[r²SCAN] Cu2O5Sr3 (110) surface (space group Immm, #71), Sr3Cu2O3-terminated, with 2 O beneath, from the bulk band edges: surface electron affinity = 2.44 eV
[r²SCAN] Pd8SZn2 (space group Immm, #71): average interband contribution to Im(ε) in the 800–2500 nm range = 40
[r²SCAN] fluorite-type CoSi2 (space group Fm-3m, #225), neutral vacant Si site, Si-rich: unrelaxed defect formation energy = 2.70 eV, change in total magnetic moment = 0.0 μB
[r²SCAN] Cu2In2NiPtZr2 (space group P-4m2, #115): average Bader volume of Zr = 13.8 Å3, average Bader volume of Ni = 16.3 Å3, average Bader volume of Pt = 22.9 Å3, average Bader volume of Cu = 14.9 Å3, average Bader volume of In = 17.8 Å3
[r²SCAN] Ga3RuSc3Si2 (space group P-62m, #189): n(Sc 3d) per atom summed over filled states = 1.9, scandium 3d band centre (filled states only, Fermi level at zero) = -2.18 eV, n(Ru 4d) per atom summed over filled states = 7.5, ruthenium 4d band centre (filled states only, Fermi level at zero) = -1.98 eV, n(Ga 4s) per atom summed over filled states = 1.0, gallium 4s band centre (filled states only, Fermi level at zero) = -7.16 eV
[r²SCAN] La2O7ScTa (space group Imma, #74): NN Ta–O separation = 1.98 Å, NN Sc–O separation = 2.12 Å, NN La–O separation = 2.28 Å
[HSE06] amorphous MgAl2O4, Rh on Mg's site, mean over sites (remark: this method missed its lab check; a learned potential made the glass): vertical charge transition level above the VBM, charge -1 to 0 = 2.04 eV, vertical transition level (-1 → 0), depth below the conduction band minimum = 3.13 eV
[r2SCAN+U] U3F12·H2O (space group Cm, #8): elastic tensor component C11 = 118 GPa, elastic tensor component C12 = 68.1 GPa, elastic tensor component C13 = 56.1 GPa, elastic tensor component C22 = 145 GPa, elastic tensor component C23 = 41.7 GPa, elastic tensor component C33 = 141 GPa